## CePdP in P63/mmc
DFT-r2SCAN results
mean atoms-in-molecules (AIM) basin volume for Ce: 19.9 Å³
mean atoms-in-molecules (AIM) basin volume for Pd: 20.0 Å³
mean atoms-in-molecules (AIM) basin volume for P: 21.4 Å³

## Mg5Zn2Ga5 in C2/m
DFT-r2SCAN results
mean atoms-in-molecules (AIM) basin volume for Mg: 7.0 Å³
mean atoms-in-molecules (AIM) basin volume for Zn: 21.3 Å³
mean atoms-in-molecules (AIM) basin volume for Ga: 28.6 Å³

## Ba3Zn2As2P2 in C2/m
r2SCAN+rVV10 results
mean atoms-in-molecules (AIM) basin volume for Ba: 27.2 Å³
mean atoms-in-molecules (AIM) basin volume for Zn: 15.6 Å³
mean atoms-in-molecules (AIM) basin volume for As: 31.6 Å³
mean atoms-in-molecules (AIM) basin volume for P: 31.9 Å³

## Li2PbCdO4 in I-42m
DFT-r2SCAN results
mean atoms-in-molecules (AIM) basin volume for Li: 3.0 Å³
mean atoms-in-molecules (AIM) basin volume for Pb: 16.9 Å³
mean atoms-in-molecules (AIM) basin volume for Cd: 16.2 Å³
mean atoms-in-molecules (AIM) basin volume for O: 15.4 Å³

## Ba3ZnGa3 in C2/m
DFT-r2SCAN results
mean atoms-in-molecules (AIM) basin volume for Ba: 32.3 Å³
mean atoms-in-molecules (AIM) basin volume for Zn: 23.7 Å³
mean atoms-in-molecules (AIM) basin volume for Ga: 33.9 Å³

## KCo2In9 in P6/mmm
DFT-r2SCAN results
mean atoms-in-molecules (AIM) basin volume for K: 22.9 Å³
mean atoms-in-molecules (AIM) basin volume for Co: 15.4 Å³
mean atoms-in-molecules (AIM) basin volume for In: 25.2 Å³

## ScGaO3 in Pnma
DFT-r2SCAN results
mean atoms-in-molecules (AIM) basin volume for Sc: 8.4 Å³
mean atoms-in-molecules (AIM) basin volume for Ga: 6.7 Å³
mean atoms-in-molecules (AIM) basin volume for O: 11.6 Å³

## Sb3AsS6 in Pmc21
r2SCAN+rVV10 results
mean atoms-in-molecules (AIM) basin volume for Sb: 21.5 Å³
mean atoms-in-molecules (AIM) basin volume for As: 18.7 Å³
mean atoms-in-molecules (AIM) basin volume for S: 26.1 Å³